Simulation summary

[r2SCAN meta-GGA] LaNiPdSi2 (I-4m2) (remark: metallic, and in good metals electrons carry most of the heat): bulk over shear modulus = 2.09, longitudinal sound speed = 5.49 km/s, transverse sound speed = 2.97 km/s, mean sound speed = 3.32 km/s, Debye temperature = 381 K, minimum lattice thermal conductivity = 0.95 W/(m K)